1. TlPbLaSe₆ (I422): DFT (r2SCAN) volume of the unit cell (Z = 4) 1027 Å³
2. RbLuO2 (R-3m): DFT (r2SCAN) unit cell volume (hexagonal axes, Z = 3) 196.2 Å³, volume per atom 16.35 Å³
3. PbSbAsO₆ (P312): LAK unit cell volume (9 atoms) 126.0 Å³
4. L12 CuPt₃ (Pm3̄m): DFT (LDA) volume of the unit cell 55.37 Å³, number of formula units Z 1